DFT results

1. sodium manganese neptunium sulfide (Na2MnNpS4) (space group P2/m, monoclinic): r2SCAN shifted to the HSE06 gap refractive index at 589 nm for light polarized nearly perpendicular to the ab plane 2.33, RI at 589 nm (along b) 2.63, refractive index for 589 nm light polarised at an angle of 8° to the a-axis 2.82